First-principles data

| formula | space group | functional | result |
|---|---|---|---|
| lanthanum rhodium silicide LaRh2Si2 | P4/nmm | DFT (r2SCAN) | distance between the nearest rhodium and silicon atoms 2.44 Å; distance between the nearest lanthanum and rhodium atoms 3.20 Å |
| rhenium nitride Re3N | P-6m2 | DFT (r2SCAN) | distance between the nearest rhenium and nitrogen atoms 2.15 Å; closest Re–Re contact distance 2.69 Å |
| α-PdSn2 | - | DFT (r2SCAN) | distance between the nearest palladium and tin atoms 2.83 Å |
| CeTh3N4 | Cmmm | DFT (r2SCAN) | distance between the nearest thorium and nitrogen atoms 2.55 Å; distance between the nearest cerium and nitrogen atoms 2.60 Å |